First-principles data

| formula | symmetry | theory | result |
|---|---|---|---|
| OsCuNaO5 | C2/c | r2SCAN+U | average partial charge on sodium by Bader partitioning 0.91 e; average partial charge on copper by Bader partitioning 1.07 e; average partial charge on osmium by Bader partitioning 2.87 e; average partial charge on oxygen by Bader partitioning -0.97 e |
| C17H13ClO6 | P-1 | hybrid DFT (HSE06) | calculated band gap 4.94 eV |